Crystal & Symmetry & System & Functional & Peak directionally averaged thermoelectric power factor for holes, predicted by a model fit to full matrix elements [μW/(cm K²)] \\
\hline
cadmium beryllium telluride (CdBe$_{3}$Te$_{4}$) & I$\bar{4}$2m & carriers: holes & a model fitted to full electron-phonon transport (PBEsol, on bands fitted to HSE06's, with spin-orbit coupling) & 9.8 \\